When CsNaNb2O6 in P4/mmm, #123 is calculated with MACE-MPA-0 (machine-learned potential), the conventional cell volume (10 atoms) is 137.1 Å³ and the volume per atom is 13.71 Å³.